DFT results

monoclinic Ba2CrO4 (space group P2_1/m, #11) | DFT (PBE) | computed direct band gap 1.00 eV
hexagonal LaCu2 (space group P6/mmm, #191), at 7.5 GPa | optB88-vdW | lowest q = 0 optical phonon frequency ν_opt (minus sign if imaginary) 143.2 1/cm
tetragonal CsNaH2 (space group I-42d, #122) | DFT (r2SCAN) | magnetization M 0.00 μB per atom
orthorhombic CaCoB4 (space group Cmmm, #65) | DFT (PBEsol) | volume per atom 9.1 A^3/atom
monoclinic Pb2CuO2Br (space group C2/m, #12) | r2SCAN+rVV10 | ρ 7.58 g/cc | energy above the convex hull of competing phases 51 meV per atom | E_coh 3.95 eV per atom
Mg3CdO4 (space group Pm-3m), -2% biaxial strain in the (001) plane | DFT (PBEsol) | low-frequency dielectric constant 21.1
KLu2F7 (space group P4/mbm) | r2SCAN+rVV10 | ρ 5.76 g/cc | energy above the convex hull of competing phases 80 meV per atom | E_coh 5.76 eV per atom
kesterite-type copper zinc silicon selenide | hybrid DFT (HSE06) | computed direct band gap 1.97 eV | ρ 5.17 g/cc | energy above the convex hull of competing phases -19 meV per atom; vs experiment: Cu2ZnSiSe4 (orthorhombic wurtz-stannite, Pmn21): density = 5.22 g/cm³ (observed); Cu2ZnSiSe4 (wurtz-stannite, Pmn21): smallest direct gap = 2.35 eV (300 K)
rhombohedral TlPbSF (space group R3m, #160) | r2SCAN with spin-orbit coupling | Rashba parameter at the VBM (r2SCAN) 0.21 eV Å | valley splitting energy at the top of the valence band with the r2SCAN meta-GGA 0.000 meV
rhombohedral lead(II) metasilicate (space group R3m, #160) | DFT (r2SCAN) | ρ 5.23 g/cc | energy above the convex hull of competing phases 114 meV per atom | E_coh 5.46 eV per atom; vs experiment: PbSiO3 (P2/c): density = 6.49 g/cm³ (crystalline)
rhombohedral BeCm2TiO6 (space group R3, #146) | DFT (r2SCAN) | max. atomic moment 6.42 μB | magnetic polarization J 0.00 T | energy gain of the FM state over the most stable alternative spin configuration -7 meV per magnetic atom
SiC (space group P3m1), -0.75% biaxial strain in the (0001) plane | DFT (PBEsol) | G_Hill 169.0 GPa | Young's modulus E in the Hill approximation 402.6 GPa | c11 500.2 GPa | c12 99.76 GPa | c13 60.01 GPa; vs experiment: unstrained SiC (phase not stated): shear modulus = 192 GPa; unstrained SiC (α, P63mc): Young's modulus = 400 GPa (ceramic, sintered)